Computed values

Calculations on Al$_3$Ca$_3$SbSi$_2$O$_{14}$ (P321) with r²SCAN yield a mean linear CTE at room temperature of 7.4 ×10⁻⁶ K⁻¹, an average linear CTE (300–1000 K) of 8.9 ×10⁻⁶ K⁻¹, a full-QHA average linear expansion coefficient α at room temperature of 7.7 ×10⁻⁶ K⁻¹, a Gruneisen constant at room temperature of 1.07, a thermal pressure coefficient γ$_V$ at room temperature of 2.5 MPa/K and a ΔV$_{ZP}$/V$_{static}$ of 0.75 % of volume.
Calculations on rhombohedral TiBaO$_3$ with r²SCAN yield a mean linear CTE at room temperature of 9.9 ×10⁻⁶ K⁻¹, an average linear CTE (300–1000 K) of 10.3 ×10⁻⁶ K⁻¹, a full-QHA average linear expansion coefficient α at room temperature of 10.8 ×10⁻⁶ K⁻¹, a Gruneisen constant at room temperature of 1.31, a thermal pressure coefficient γ$_V$ at room temperature of 3.3 MPa/K and a ΔV$_{ZP}$/V$_{static}$ of 0.39 % of volume. In experiments on TiBaO3 (tetragonal perovskite, P4mm), the Grüneisen parameter is 1 (293 K). In experiments on TiBaO3 (tetragonal, P4mm), the linear thermal expansion coefficient is 6.5 10⁻⁶/K (ceramic, below Tc).
With r²SCAN, we obtain for cubic Hf$_3$N$_4$ (I-43d) a mean linear CTE at room temperature of 9.9 ×10⁻⁶ K⁻¹, an average linear CTE (300–1000 K) of 11.1 ×10⁻⁶ K⁻¹, a full-QHA average linear expansion coefficient α at room temperature of 11.0 ×10⁻⁶ K⁻¹, a Gruneisen constant at room temperature of 2.13, a thermal pressure coefficient γ$_V$ at room temperature of 6.2 MPa/K and a ΔV$_{ZP}$/V$_{static}$ of 0.63 % of volume.
With r²SCAN, we obtain for ordered Hf$_{0.75}$Ti$_{0.25}$N (Pm-3m) a mean linear CTE at room temperature of 6.4 ×10⁻⁶ K⁻¹, an average linear CTE (300–1000 K) of 7.6 ×10⁻⁶ K⁻¹, a full-QHA average linear expansion coefficient α at room temperature of 6.6 ×10⁻⁶ K⁻¹, a thermal expansivity due to electrons of 0.1 ×10⁻⁶ K⁻¹, a Gruneisen constant at room temperature of 1.72 and a thermal pressure coefficient γ$_V$ at room temperature of 5.1 MPa/K.
Calculations on AlB2-type TaB$_2$ (P6/mmm) with r²SCAN yield a mean linear CTE at room temperature of 7.1 ×10⁻⁶ K⁻¹, an average linear CTE (300–1000 K) of 8.8 ×10⁻⁶ K⁻¹, a full-QHA average linear expansion coefficient α at room temperature of 7.5 ×10⁻⁶ K⁻¹, a thermal expansivity due to electrons of 0.1 ×10⁻⁶ K⁻¹, a Gruneisen constant at room temperature of 2.14 and a thermal pressure coefficient γ$_V$ at room temperature of 6.5 MPa/K. Measurements on it find a linear thermal expansion coefficient of 7.9 10⁻⁶/K (mean coefficient, dilatometry).
With r²SCAN, we obtain for AuGa (Pnma) a mean linear CTE at room temperature of 18.5 ×10⁻⁶ K⁻¹, a thermal expansivity due to electrons of 0.1 ×10⁻⁶ K⁻¹, a Gruneisen constant at room temperature of 2.38, a thermal pressure coefficient γ$_V$ at room temperature of 5.4 MPa/K and a ΔV$_{ZP}$/V$_{static}$ of 0.42 % of volume.